r²SCAN with HSE06 band edges gives substitutional La on the Sr site in BaO3Sr2 (space group P-3m1, no. 164) (in the growth regime where the defect forms most readily) (remark: further charges may be stable) a formation energy with Fermi level at valence band top (charge +1) of -3.86 eV and a formation energy with Fermi level at valence band top (charge 0) of 0.28 eV.